Fe2B(001)/triclinic HfZrO4(001) [baddeleyite (001)] stack
functional: r2SCAN+rVV10
shortest interfacial contact distance: 1.99 Å
interfacial dipole shift: 0.496 eV

monoclinic TlSbP2S6 (P21), Br_S, 2a site (0.33, 0.42, 0.0), most favorable growth conditions for the defect
functional: r2SCAN+rVV10 with HSE06 band edges
defect formation energy with E_F halfway between the VBM and CBM: 0.89 eV

monoclinic CdH4O2Br2 (C2/m)
functional: evGW@r2SCAN
calculated electronic band gap: 6.53 eV

triclinic Bi4Sb2S2Te7 (P1), two-dimensional crystal, layer count 2
functional: rVV10
energy of cleavage: 0.42 J m⁻²

hexagonal La2NiPdAs2 (P-6m2)
functional: r²SCAN
5d orbital population per La atom (occupied states): 2.0
E_F-referenced center of mass of the occupied La 5d partial DOS: -2.99 eV
4f orbital population per La atom (occupied states): 0.2
E_F-referenced center of mass of the occupied La 4f partial DOS: -2.06 eV
3d orbital population per Ni atom (occupied states): 8.9
E_F-referenced center of mass of the occupied Ni 3d partial DOS: -1.74 eV

orthorhombic LaCo6Zn6 (Immm)
functional: r²SCAN
enthalpy of formation: -0.11 eV per atom

Y3Te2S2 (C2/m)
functional: r2SCAN+rVV10
mean atomic volume: 27.6 Å3/atom

orthorhombic La2S2HF (Ama2)
functional: DFT-LDA
remark: doubtful: it includes the strain energy of another functional's geometry
enthalpy of formation: -2.52 eV per atom

tetragonal CaScPt2 (P4/mmm)
functional: PBEsol + spin-orbit coupling
electron–phonon coupling constant λ: 0.26
partial λ of the lowest three phonon branches relative to λ_tot: 49 %
superconducting transition temperature: 0.00 K
anisotropic superconducting transition temperature: 0.00 K
phonon-enhanced Sommerfeld coefficient: 5.9 mJ/(K² mol of formula units)
N_↑(E_F) + N_↓(E_F): 0.50 per eV per atom

Ge7Si (Pm), P substituting for Ge (site 7 of 7), 1 in 28
functional: GGA-PBEsol
ΔE_sub: 0.35 eV

C17H17ClIN3O (Cc)
functional: r2SCAN+rVV10
effective hole mass along a direction tilted 2° from the normal to the a–b plane: 23 m₀
effective mass of holes at 2° to the a-axis: 46 m₀

cubic Ta2CrMn (Fm-3m)
functional: r²SCAN
imaginary part of the dielectric constant due to interband transitions at 0.5 eV: 42
imaginary part of the dielectric constant due to interband transitions at 0.75 eV: 23
imaginary part of the dielectric constant due to interband transitions at 1 eV: 18
imaginary part of the dielectric constant due to interband transitions at 1.25 eV: 15
imaginary part of the dielectric constant due to interband transitions at 1.5 eV: 20
imaginary part of the dielectric constant due to interband transitions at 2 eV: 27

tetragonal Ag5(PO4)Se (P4/nmm), Ag_i, under the most favorable growth conditions for the defect
functional: r2SCAN with HSE06 band edges
ΔE_f(q = +1) with the Fermi energy at the VBM: -0.45 eV
ΔE_f(q = 0) with the Fermi energy at the VBM: 0.88 eV

Mg4ZnO5 (C2/m)
functional: r²SCAN
compression modulus: 171 GPa

rhombohedral RbFe3V2O10 (R3)
functional: r2SCAN+U
compression modulus: 75 GPa

rhombohedral Sr4SnO6 (R-3c)
functional: r²SCAN
Pugh's ratio B/G: 1.86
P-wave velocity V_P: 5.52 km s⁻¹
shear sound velocity: 3.09 km s⁻¹
Debye velocity: 3.44 km s⁻¹
Debye temperature: 411 K
amorphous limit of the lattice thermal conductivity: 1.0 W/mK